Calculated properties

| compound | symmetry | system | theory | remark | result | expt. |
|---|---|---|---|---|---|---|
| Ti3Ta | Pmm2 | - | r²SCAN | - | position of the reflectivity dip 420 nm; dip reflectance 52 % | - |
| BaTh(PO₄)₂ | C2/c, monoclinic | - | r²SCAN | - | first moment of the normalized barium partial phonon density of states 76 cm-1; first moment of the normalized thorium partial phonon density of states 119 cm-1; first moment of the normalized phosphorus partial phonon density of states 640 cm-1; first moment of the normalized oxygen partial phonon density of states 492 cm-1 | - |
| RhPdZnSn | I4̄m2, tetragonal | - | r²SCAN | - | interband ε2 at 3 eV 11; interband ε2 at 5 eV 8.0 | - |
| Mo₃Al₂ | P4/mbm, tetragonal | - | PET-OMat-S (machine-learned potential) | - | volume per atom 15 Å^3/atom | - |
| ordered Mg₀.₇₅Hg₀.₂₅Te | P4̄3m, cubic | - | r2SCAN+rVV10 | - | specific heat at constant volume at 298 K 0.241 J g⁻¹ K⁻¹ | - |
| Tl₃BiI₄Br₂ | C2, monoclinic | - | r2SCAN+rVV10 | - | Tl 6s electron count per atom (filled states) 2.0; occupied Tl 6s band center relative to the valence band maximum -4.05 eV; Tl 6p electron count per atom (filled states) 0.9; Bi 6s electron count per atom (filled states) 2.0; occupied Bi 6s band center relative to the valence band maximum -10.37 eV; Bi 6p electron count per atom (filled states) 2.2 | - |
| AgPtPd₂ | P4/mmm, tetragonal | - | GGA-PBEsol | - | elastic stiffness constant C44 101.0 GPa; Drude plasma energy ħω_p averaged over directions 6.529 eV; ab-plane unscreened plasma frequency 6.318 eV; c-axis unscreened plasma energy 6.933 eV; direction-averaged ρλ 6.614 10⁻¹⁶ Ω m²; ρλ figure of merit for basal-plane transport 6.991 10⁻¹⁶ Ω m² | - |
| CoNi₇ | Fm3̄m, cubic | - | GGA-PBEsol | - | lowest optical phonon frequency at Γ (imaginary shown as negative) 148.5 cm-1 | - |
| C2/m Ti₈Se₃(201̄)/I4̄2d AgGaSe₂(101) interface | - | - | r2SCAN+rVV10 | this method failed a lab check: work of separation | ideal work of separation 2.88 J/m^2 | - |
| GaN–a-Al₀.₇La₀.₃O₀.₉₁N₀.₃₉ interface | - | - | r²SCAN | a learned potential made the glass | density of the insulating layer 4.21 g/cm3; optical dielectric constant of the insulator 3.75 | - |
| VNi₆Al | P4/mmm, tetragonal | - | r²SCAN | - | product of resistivity and electron mean free path along the least favourable axis 52.1 ×10⁻¹⁶ Ω m² | - |
| HfIrCuAl | F4̄3m, cubic | (110) surface plane, 6.6 Å thick | GGA-PBEsol | - | computed Eg 0.0 eV | - |
| NaPbMnCl6 | C2 | - | r2SCAN+U+rVV10 shifted to the HSE06 gap | - | static index of refraction (electronic only) 2.13; optical dielectric constant 4.53; RI at 589 nm 1.68; optical anisotropy Δn in the long-wavelength limit 0.236; 589 nm birefringence 0.417; photon energy at which the direct absorption coefficient reaches 1 μm⁻¹ 1.48 eV | - |
| RbNaCdSe2 | P3m1 | - | r2SCAN+rVV10 shifted to the HSE06 gap | - | refractive index at 589 nm (E ⊥ c) 2.36; refractive index along the c axis at 589 nm 2.42 | - |
| CdSn₃Te₄ | R3̄m, rhombohedral | - | HSE | doubtful: the gap is so narrow that the bands may be crossed or inverted | computed minimum direct energy gap 0.482 eV | CdSn3Te4 (rock salt, Fm-3m): optical gap 0.8 eV (film, 298 K, direct, approximate, optical transmission) |
| Fe₄PtAl₅ | P4/mmm, tetragonal | - | WC | - | magnetic moment per atom 0.2 μ_B/atom | - |
| Ba₈CuIn₂ | C2/m, monoclinic | - | r²SCAN | - | volume per atom 45 Å^3/atom | - |
| ZrTaVO₆ | P4₂nm, tetragonal | - | r2SCAN+U shifted to the HSE06 gap | - | refractive index at 589 nm (E ⊥ c) 2.17; refractive index along the c axis at 589 nm 2.26 | - |
| RbSbTeO₆ | Imma, orthorhombic | temperature: 300 | r²SCAN | - | lattice thermal conductivity along the most conductive direction at 300 K (BTE, r2SCAN) 3.43 W/m-K; isotopically pure average lattice thermal conductivity at 300 K (r2SCAN, BTE) 3.12 W/m-K; 4-phonon to total scattering rate ratio for heat-carrying modes (phonon BTE, r2SCAN, 300 K) 27.0 %; phonon mean free path at 50% cumulative lattice thermal conductivity at 300 K (BTE, r2SCAN) 7.8 nm; r2SCAN phonon thermal conductivity in the a direction at 300 K from Boltzmann transport theory 2.89 W/m-K; BTE-calculated b-direction phonon thermal conductivity κph at 300 K in r2SCAN 3.43 W/m-K | - |
| Ba₃CeScS₆ | R3̄c, rhombohedral | - | r2SCAN+rVV10 shifted to the HSE06 gap | - | static index of refraction (electronic only) 2.18; optical dielectric constant 4.75; RI at 589 nm 2.27; optical anisotropy Δn in the long-wavelength limit 0.124; 589 nm birefringence 0.195; νd 11 | - |
| Al₄SiO₈ | C2/m, monoclinic | boron atom occupying a silicon lattice site | r2SCAN with HSE06 band edges | - | zero-phonon line for electron capture in charge state 0 4.42 eV; Franck-Condon shift dFC for capture of an electron by a center of charge 0 1.40 eV; mean energy of the phonons coupled to electron capture by a center of charge 0 86 meV; lower limit of the Huang-Rhys parameter for electron capture at q = 0 16.2; classical energy barrier to non-radiative electron capture by the defect in charge state 0 1.63 eV; peak emission energy Eem for electron capture at charge 0 (if radiative) 3.02 eV | - |
| 1T-PdSe₂ | P3̄m1, trigonal | - | r2SCAN+SOC | - | N(E) within ~0.2 eV of EF 0.375 states/eV per atom; ⟨vF⟩ 4.930 10⁵ m/s | - |
| Y₂Bi₁₂HfOsO₂₄ | R3̄, rhombohedral | - | HSE | - | computed band gap including spin-orbit coupling 1.22 eV | - |
| Ge₃TeSe₂ | Cmc2₁, orthorhombic | - | r2SCAN+rVV10 | - | EFG tensor eigenvalue Vzz for Te -9.96 ×10²¹ V/m²; quadrupole asymmetry parameter for tellurium 0.37; EFG tensor eigenvalue Vzz for Se -7.32 ×10²¹ V/m²; quadrupole asymmetry parameter for selenium 0.37 | - |